We ran r²SCAN on Ca$_4$Cu$_2$Ag$_5$ intermetallic in P2/m and found that its V$_{zz}$(Cu) is 4.44 ×10²¹ V/m², its EFG asymmetry parameter η at the Cu site is 0.21, its magnitude of C$_Q$(Cu) is 23.6 MHz and its highest-frequency Cu NQR line is 11.9 MHz.
We ran N12 on Sc$_2$ZrCo$_3$ intermetallic in P4/mmm (remark: doubtful) and found that its N(E) within ~0.2 eV of E$_F$ is 0.700 states/eV per atom and its spin polarization ratio near the Fermi energy is 9.99 %.
When Mg$_3$Nb$_6$O$_{11}$ (magnesium niobium oxide) in P-3m1 is calculated with r²SCAN, the heat of formation is -2.68 eV atom⁻¹.
We ran r²SCAN on Ca3Ni2Ge4 in C2/m and found that its single-crystal elastic constant C44 is 41.7 GPa, its single-crystal elastic constant C55 is 34.3 GPa, its single-crystal elastic constant C66 is 50.5 GPa, its single-crystal elastic constant C15 is 8.8 GPa, its single-crystal elastic constant C25 is -2.1 GPa and its single-crystal elastic constant C35 is -1.3 GPa.